## tetragonal Al1 Cr2 Sn1 Ti4 (P-4m2), double counting: fixed, bands: pbesol, kelvin: 600
PBEsol+DMFT at 600 K with a fixed double counting results
relative DMFT spectral weight of the magnetic ions at the poorer gap edge (taken as 0 for no gap or a gap set by a wide band): 0.00 %

## orthorhombic Ag1 Ni1 O3 (Cmmm), double counting: following, bands: r2scan, kelvin: 600
r2SCAN+DMFT at 600 K results
relative DMFT spectral weight of the magnetic ions at the poorer gap edge (taken as 0 for no gap or a gap set by a wide band): 0.00 %

## orthorhombic B1 C1 Mn2 Sc1 (Cmcm)
PBEsol+DMFT at 600 K with a fixed double counting results
relative DMFT spectral weight of the magnetic ions at the poorer gap edge (taken as 0 for no gap or a gap set by a wide band): 0.00 %
mean persistent Mn moment (DMFT): 0.50 μ_B

## monoclinic Al5 Fe6 Nb1 (P2/m), double counting: fixed, bands: pbesol, kelvin: 300
PBEsol+DMFT at 300 K with a fixed double counting results
relative DMFT spectral weight of the magnetic ions at the poorer gap edge (taken as 0 for no gap or a gap set by a wide band): 0.00 %

## ScNi3H (P63/mmc)
r2SCAN+DMFT at 600 K with a fixed double counting results
relative DMFT spectral weight of the magnetic ions at the poorer gap edge (taken as 0 for no gap or a gap set by a wide band): 0.00 %

## tetragonal In1 Ni2 Pd9 Se2 (P4/mmm), double counting: fixed, bands: r2scan, kelvin: 600
r2SCAN+DMFT at 600 K with a fixed double counting results
relative DMFT spectral weight of the magnetic ions at the poorer gap edge (taken as 0 for no gap or a gap set by a wide band): 0.00 %

## hexagonal Ru3 W1 (P6_3/mmc)
r2SCAN+DMFT at 600 K with a fixed double counting results
relative DMFT spectral weight of the magnetic ions at the poorer gap edge (taken as 0 for no gap or a gap set by a wide band): 0.00 %

## tetragonal N5 Sc4 Ti1 (I4/mmm)
r2SCAN+DMFT at 600 K with a fixed double counting results
relative DMFT spectral weight of the magnetic ions at the poorer gap edge (taken as 0 for no gap or a gap set by a wide band): 0.00 %

## cubic Li6 Mn1 N4 (P-43m), double counting: fixed, bands: r2scan, kelvin: 600
r2SCAN+DMFT at 600 K with a fixed double counting results
relative DMFT spectral weight of the magnetic ions at the poorer gap edge (taken as 0 for no gap or a gap set by a wide band): 0.00 %

## orthorhombic Co1 Si1 Zr1 (Pnma)
PBEsol+DMFT at 600 K with a fixed double counting results
relative DMFT spectral weight of the magnetic ions at the poorer gap edge (taken as 0 for no gap or a gap set by a wide band): 0.00 %

## orthorhombic Mn3 Ni1 P2 (Pmc2_1)
r2SCAN+DMFT at 600 K with a fixed double counting results
relative DMFT spectral weight of the magnetic ions at the poorer gap edge (taken as 0 for no gap or a gap set by a wide band): 0.00 %

## tetragonal Fe1 Hf5 Pd14 (P4/m), j: 0.4, double counting: fixed, bands: pbesol, kelvin: 600
PBEsol+DMFT at 600 K with J = 0.4 eV and a fixed double counting results
relative DMFT spectral weight of the magnetic ions at the poorer gap edge (taken as 0 for no gap or a gap set by a wide band): 0.00 %

## Nb3N2 (R-3c)
r2SCAN+DMFT at 600 K results
relative DMFT spectral weight of the magnetic ions at the poorer gap edge (taken as 0 for no gap or a gap set by a wide band): 0.00 %

## orthorhombic Fe1 Si1 Ti1 (Pnma), j: 0.7, double counting: fixed, bands: pbesol, kelvin: 600
PBEsol+DMFT at 600 K with J = 0.7 eV and a fixed double counting results
relative DMFT spectral weight of the magnetic ions at the poorer gap edge (taken as 0 for no gap or a gap set by a wide band): 0.00 %

## monoclinic Cr2 Nb13 O15 (C2/m), double counting: following, bands: r2scan, kelvin: 600
r2SCAN+DMFT at 600 K results
relative DMFT spectral weight of the magnetic ions at the poorer gap edge (taken as 0 for no gap or a gap set by a wide band): 0.00 %

## NbFe2 (Fd-3m), double counting: fixed, bands: pbesol, kelvin: 600
PBEsol+DMFT at 600 K with a fixed double counting results
relative DMFT spectral weight of the magnetic ions at the poorer gap edge (taken as 0 for no gap or a gap set by a wide band): 0.00 %

## Ba4Nb4O11 (P4/mmm)
r2SCAN+DMFT at 600 K results
relative DMFT spectral weight of the magnetic ions at the poorer gap edge (taken as 0 for no gap or a gap set by a wide band): 0.00 %

## orthorhombic Ho1 N4 Ta2 (Cmcm)
r2SCAN+DMFT at 600 K results
remark: 4f levels left out
relative DMFT spectral weight of the magnetic ions at the poorer gap edge (taken as 0 for no gap or a gap set by a wide band): 0.00 %

## monoclinic Mo11 Ta5 (Pm)
r2SCAN+DMFT at 600 K with a fixed double counting results
relative DMFT spectral weight of the magnetic ions at the poorer gap edge (taken as 0 for no gap or a gap set by a wide band): 0.00 %

## NbCo2 (Immm), double counting: fixed, bands: r2scan, kelvin: 600
r2SCAN+DMFT at 600 K with a fixed double counting results
relative DMFT spectral weight of the magnetic ions at the poorer gap edge (taken as 0 for no gap or a gap set by a wide band): 0.00 %

## orthorhombic Al1 Lu2 Ni2 (Immm)
PBEsol+DMFT at 600 K with a fixed double counting results
relative DMFT spectral weight of the magnetic ions at the poorer gap edge (taken as 0 for no gap or a gap set by a wide band): 0.00 %

## cubic C8 Mn1 Ta7 (Fm-3m), double counting: fixed, bands: r2scan, kelvin: 600
r2SCAN+DMFT at 600 K with a fixed double counting results
relative DMFT spectral weight of the magnetic ions at the poorer gap edge (taken as 0 for no gap or a gap set by a wide band): 0.00 %

## NiPd6Sn (P4/mmm), double counting: fixed, bands: r2scan, kelvin: 600
r2SCAN+DMFT at 600 K with a fixed double counting results
relative DMFT spectral weight of the magnetic ions at the poorer gap edge (taken as 0 for no gap or a gap set by a wide band): 0.00 %

## orthorhombic Al1 Fe1 Mn2 (Imm2)
PBEsol+DMFT at 600 K with a fixed double counting results
relative DMFT spectral weight of the magnetic ions at the poorer gap edge (taken as 0 for no gap or a gap set by a wide band): 0.00 %